Calculated properties

Calculations on vanadium(IV) sulfide (VS2) (Pa-3, cubic) with MACE-MPA-0 (machine-learned potential) yield a unit cell volume (Z = 4) of 193.1 Å³ and a volume per atom of 16.09 Å³.